## monoclinic thiocyanogen (space group C2/c)
r²SCAN+D4 results
lattice energy: 71.8 kJ/mol
lattice energy without the dispersion term: 40.5 kJ/mol